Au2ZnSnS4 (No. 121); N12-SX; unit cell volume: 360.9 Å³; number of formula units Z: 2